First-principles data

[r²SCAN] LaIr2Al9 in I41/amd: reflectivity at 450 nm = 57 %, reflectivity at 550 nm = 58 %, reflectivity at 633 nm = 58 %, reflectivity at 650 nm = 59 %
[r2SCAN+rVV10] C₈H₁₀FeN₄O₆S₂ in P1̄, no. 2: avg. Bader vol. (Fe) = 10.4 Å3, avg. Bader vol. (C) = 7.2 Å3, avg. Bader vol. (O) = 16.4 Å3, avg. Bader vol. (N) = 13.1 Å3, avg. Bader vol. (H) = 2.6 Å3, avg. Bader vol. (S) = 28.6 Å3
[r2SCAN+rVV10] Ba₈RhP₃Br₄ in R3̄m, no. 166: avg. Bader vol. (Ba) = 29.7 Å3, avg. Bader vol. (Rh) = 39.7 Å3, avg. Bader vol. (P) = 42.3 Å3, avg. Bader vol. (Br) = 43.4 Å3
[r²SCAN] Mg₃ZnGa₃ in C2/m, no. 12: unscreened plasma frequency = 5.30 eV, √⟨v_F²⟩ = 8.53 ×10⁵ m/s, ρ·λ = 15.9 ×10⁻¹⁶ Ω m², smallest intraband plasma frequency = 4.25 eV, largest principal plasma frequency = 6.35 eV, best-axis ρλ = 11.9 ×10⁻¹⁶ Ω m²